eulytite-type Bi4Ge3O12, antimony substitutional on germanium (Sb_{Ge}) / HSE06 hybrid DFT / (+1/−1) level relative to the valence band maximum 2.66 eV / (+1/−1) level's depth below the conduction band minimum 2.30 eV